Q: What does r2SCAN+rVV10 give for SbAsO4 in P21/m (remark: has imaginary modes)?
A: The most imaginary phonon frequency is -51 cm-1, the highest phonon frequency is 944 cm-1 and the highest longitudinal phonon frequency at gamma is 944 cm-1.

Task: estimate the r2SCAN meta-GGA result for Ba2CaMg3F12 in R-3m (remark: has imaginary modes).
Answer: most imaginary phonon frequency -94 cm-1, highest phonon frequency 609 cm-1 and highest longitudinal phonon frequency at gamma 608 cm-1

Q: What does r2SCAN meta-GGA give for CaPdF5 in C2/c (remark: has imaginary modes)?
A: The most imaginary phonon frequency is -24 cm-1, the highest phonon frequency is 670 cm-1 and the highest longitudinal phonon frequency at gamma is 670 cm-1.

Q: What does r2SCAN+U give for VO2 in Imm2 (remark: has imaginary modes)?
A: The most imaginary phonon frequency is -144 cm-1, the highest phonon frequency is 756 cm-1 and the highest longitudinal phonon frequency at gamma is 740 cm-1.

Q: What does r2SCAN meta-GGA give for BaSr2F7 in C2/m (remark: has imaginary modes)?
A: The most imaginary phonon frequency is -30 cm-1, the highest phonon frequency is 375 cm-1 and the highest longitudinal phonon frequency at gamma is 375 cm-1.

Q: What does r2SCAN+U give for Ag2CrO2(PO4) in C2/m (remark: has imaginary modes)?
A: The most imaginary phonon frequency is -15 cm-1, the highest phonon frequency is 1098 cm-1 and the highest longitudinal phonon frequency at gamma is 1081 cm-1.

Task: estimate the r2SCAN+rVV10 result for AgMn2SnSe4 in I-42m (remark: has imaginary modes).
Answer: most imaginary phonon frequency -19 cm-1

Q: What does r2SCAN meta-GGA give for GeF3 in Fm-3m (remark: has imaginary modes)?
A: The most imaginary phonon frequency is -91 cm-1, the highest phonon frequency is 658 cm-1 and the highest longitudinal phonon frequency at gamma is 644 cm-1.